DFT results

With r²SCAN+rVV10, we obtain for Tl₄LaY₃Te₈ (R3̄m) an electric field gradient Vzz at La of 0.82 ×10²¹ V/m², an electric field gradient asymmetry η at the lanthanum nucleus of 0.00, an absolute value of eQV_zz/h at the lanthanum nucleus of 4.09 MHz, a max. NQR freq. (La) of 0.877 MHz, an electric field gradient Vzz at Y of -0.65 ×10²¹ V/m² and an electric field gradient asymmetry η at the yttrium nucleus of 0.17.